First-principles data

Within r²SCAN, Ca3Cd2As4 (C2/m) is found to have an average distance from the As site to the atoms in its nearest-neighbour shell of 2.860 Å.